Computed values

With r2SCAN, we obtain for PrPdAl (P-62m) an unscreened free-carrier plasma energy ħω_p of 3.27 eV, a smallest eigenvalue of the unscreened plasma frequency tensor of 2.63 eV, a lowest plasmon energy of 13.34 eV, a plasmonic figure of merit −ε′/ε″ at 633 nm of 0.04, an absorptance averaged over the solar spectrum in the opaque limit of 42 % and a visible light transmittance of a 10 nm film of 26 %.